Simulation summary

r2SCAN predicts that orthorhombic SnY2La (space group Cmcm) has a magnetization M of 0.2 μ_B/atom.